Calculations on IrSb3S6 in P21/m with r2SCAN+rVV10 yield a mean Bader basin volume (Ir) of 16.2 Å³, a mean Bader basin volume (Sb) of 22.2 Å³ and a mean Bader basin volume (S) of 23.8 Å³.
Calculations on zircon-type CeVO4 with r2SCAN+U yield a mean Bader basin volume (Ce) of 17.0 Å³, a mean Bader basin volume (V) of 7.6 Å³ and a mean Bader basin volume (O) of 16.1 Å³.
Calculations on Pt4Cu7 in P-1, triclinic with DFT (r2SCAN) yield a mean Bader basin volume (Pt) of 17.0 Å³ and a mean Bader basin volume (Cu) of 10.8 Å³.
With DFT (r2SCAN), we obtain for KCO in I4/mmm, tetragonal a mean Bader basin volume (K) of 19.3 Å³, a mean Bader basin volume (C) of 10.8 Å³ and a mean Bader basin volume (O) of 17.0 Å³.
With DFT (r2SCAN), we obtain for YTh2B6C3 in P6/mmm, hexagonal a mean Bader basin volume (Y) of 13.2 Å³, a mean Bader basin volume (Th) of 19.6 Å³, a mean Bader basin volume (B) of 8.1 Å³ and a mean Bader basin volume (C) of 13.9 Å³.
Calculations on ZnSbF5 in C2/c, monoclinic with DFT (r2SCAN) yield a mean Bader basin volume (Zn) of 8.8 Å³, a mean Bader basin volume (Sb) of 18.4 Å³ and a mean Bader basin volume (F) of 15.0 Å³.
With DFT (r2SCAN), we obtain for Rb4YAc3O8 in R-3m, rhombohedral a mean Bader basin volume (Rb) of 25.7 Å³, a mean Bader basin volume (Y) of 13.7 Å³, a mean Bader basin volume (Ac) of 22.5 Å³ and a mean Bader basin volume (O) of 17.6 Å³.
With DFT (r2SCAN), we obtain for Ta2RhC in R-3m a mean Bader basin volume (Ta) of 12.6 Å³, a mean Bader basin volume (Rh) of 19.4 Å³ and a mean Bader basin volume (C) of 10.7 Å³.
Calculations on Sc3NiPd in P2_1/m, monoclinic with DFT (r2SCAN) yield a mean Bader basin volume (Sc) of 12.7 Å³, a mean Bader basin volume (Ni) of 21.8 Å³ and a mean Bader basin volume (Pd) of 35.1 Å³.
Calculations on ScMgPdSn in F-43m with DFT (r2SCAN) yield a mean Bader basin volume (Sc) of 11.7 Å³, a mean Bader basin volume (Mg) of 6.1 Å³, a mean Bader basin volume (Pd) of 27.5 Å³ and a mean Bader basin volume (Sn) of 32.1 Å³.
With DFT (r2SCAN), we obtain for Ag2Mg3(AsO4)3 in C2/c, monoclinic a mean Bader basin volume (Ag) of 19.7 Å³, a mean Bader basin volume (Mg) of 4.8 Å³, a mean Bader basin volume (As) of 7.3 Å³ and a mean Bader basin volume (O) of 14.4 Å³.
With r2SCAN+rVV10, we obtain for Ba3AcInS6 in R-3c, rhombohedral a mean Bader basin volume (Ba) of 26.6 Å³, a mean Bader basin volume (In) of 14.9 Å³, a mean Bader basin volume (Ac) of 25.7 Å³ and a mean Bader basin volume (S) of 31.1 Å³.
Calculations on MnSn5Se6 in C2/m, monoclinic with r2SCAN+rVV10 yield a mean Bader basin volume (Mn) of 13.5 Å³, a mean Bader basin volume (Sn) of 23.5 Å³ and a mean Bader basin volume (Se) of 29.8 Å³.
Calculations on Na3YPu2S6 in C2/m, monoclinic with DFT (r2SCAN) yield a mean Bader basin volume (Na) of 9.5 Å³, a mean Bader basin volume (Y) of 14.5 Å³, a mean Bader basin volume (Pu) of 20.4 Å³ and a mean Bader basin volume (S) of 33.0 Å³.
Calculations on PdCuAl2 in P4/mmm with DFT (r2SCAN) yield a mean Bader basin volume (Pd) of 22.9 Å³, a mean Bader basin volume (Cu) of 16.9 Å³ and a mean Bader basin volume (Al) of 7.3 Å³.
With r2SCAN+U, we obtain for Rb2Ca2NpO6 in C2/m, monoclinic a mean Bader basin volume (Rb) of 25.6 Å³, a mean Bader basin volume (Ca) of 12.2 Å³, a mean Bader basin volume (Np) of 14.3 Å³ and a mean Bader basin volume (O) of 17.2 Å³.
Calculations on Mg2Pt3Al2 in R-3m, rhombohedral with DFT (r2SCAN) yield a mean Bader basin volume (Mg) of 6.1 Å³, a mean Bader basin volume (Pt) of 30.0 Å³ and a mean Bader basin volume (Al) of 6.0 Å³.
Calculations on ordered Ge0.5Si0.5 in Pmma, orthorhombic with DFT (r2SCAN) yield a mean Bader basin volume (Ge) of 22.7 Å³ and a mean Bader basin volume (Si) of 20.0 Å³.
With DFT (r2SCAN), we obtain for Sr2Cu3AuGa4 in P-4m2, tetragonal a mean Bader basin volume (Sr) of 18.4 Å³, a mean Bader basin volume (Cu) of 18.2 Å³, a mean Bader basin volume (Au) of 25.3 Å³ and a mean Bader basin volume (Ga) of 19.2 Å³.
Calculations on SrRh in P6_3/mmc, hexagonal with DFT (r2SCAN) yield a mean Bader basin volume (Sr) of 21.4 Å³ and a mean Bader basin volume (Rh) of 33.3 Å³.
With r2SCAN+rVV10, we obtain for C20H10O4 in P-1, triclinic a mean Bader basin volume (C) of 9.8 Å³, a mean Bader basin volume (H) of 6.5 Å³ and a mean Bader basin volume (O) of 16.7 Å³.
Calculations on Ba2ZnHfS5 in Cmc2_1, orthorhombic with r2SCAN+rVV10 yield a mean Bader basin volume (Ba) of 25.4 Å³, a mean Bader basin volume (Zn) of 13.4 Å³, a mean Bader basin volume (Hf) of 12.6 Å³ and a mean Bader basin volume (S) of 28.9 Å³.
With DFT (r2SCAN), we obtain for Na3CeNp2N6 in C2/m, monoclinic a mean Bader basin volume (Na) of 9.1 Å³, a mean Bader basin volume (Ce) of 17.4 Å³, a mean Bader basin volume (Np) of 16.3 Å³ and a mean Bader basin volume (N) of 17.2 Å³.
With r2SCAN+U, we obtain for PbPuV2O8 in C2/m, monoclinic a mean Bader basin volume (Pb) of 22.2 Å³, a mean Bader basin volume (Pu) of 16.5 Å³, a mean Bader basin volume (V) of 7.7 Å³ and a mean Bader basin volume (O) of 17.3 Å³.
With DFT (r2SCAN), we obtain for CuAg4 in C2/m a mean Bader basin volume (Cu) of 12.5 Å³ and a mean Bader basin volume (Ag) of 17.0 Å³.
Calculations on C6H8CuIN2 in P2_1/c, monoclinic with r2SCAN+rVV10 yield a mean Bader basin volume (N) of 14.9 Å³, a mean Bader basin volume (H) of 6.9 Å³, a mean Bader basin volume (Cu) of 14.1 Å³, a mean Bader basin volume (C) of 9.6 Å³ and a mean Bader basin volume (I) of 41.5 Å³.
With r2SCAN+U, we obtain for Mn4OF6 in P4_2/nmc, tetragonal a mean Bader basin volume (Mn) of 10.2 Å³, a mean Bader basin volume (O) of 15.4 Å³ and a mean Bader basin volume (F) of 12.7 Å³.
With DFT (r2SCAN), we obtain for SrZn2Ge2 in C2/m a mean Bader basin volume (Sr) of 18.9 Å³, a mean Bader basin volume (Zn) of 16.6 Å³ and a mean Bader basin volume (Ge) of 24.6 Å³.
Calculations on Ag3Sn4Se8 in C2/m, monoclinic with r2SCAN+rVV10 yield a mean Bader basin volume (Ag) of 19.0 Å³, a mean Bader basin volume (Sn) of 19.3 Å³ and a mean Bader basin volume (Se) of 28.1 Å³.
Calculations on CaLaMgAg in P4mm, tetragonal with DFT (r2SCAN) yield a mean Bader basin volume (Ca) of 16.7 Å³, a mean Bader basin volume (La) of 29.1 Å³, a mean Bader basin volume (Mg) of 33.6 Å³ and a mean Bader basin volume (Ag) of 35.5 Å³.
Calculations on Sc10Ga3Bi3 in P-62m, hexagonal with DFT (r2SCAN) yield a mean Bader basin volume (Sc) of 14.7 Å³, a mean Bader basin volume (Ga) of 33.7 Å³ and a mean Bader basin volume (Bi) of 37.8 Å³.
With DFT (r2SCAN), we obtain for Cs2LaU3O12 in R-3m, rhombohedral a mean Bader basin volume (Cs) of 42.1 Å³, a mean Bader basin volume (La) of 19.2 Å³, a mean Bader basin volume (U) of 14.2 Å³ and a mean Bader basin volume (O) of 17.7 Å³.